With r²SCAN, we obtain for La7Y2 (P-31m) an energy above hull of 17 meV/atom, a cohesive energy of 3.96 eV/atom, a states at Fermi level of 1.16 per eV per atom, an unenhanced Sommerfeld coefficient of 24.66 mJ/(mol K²) and a density of 5.66 g/cm³.